Calculated properties

Task: estimate the r2SCAN+U result for trigonal AgNi3O2F6 (space group P-3m1, #164).
Answer: volume 12.5 Å^3/atom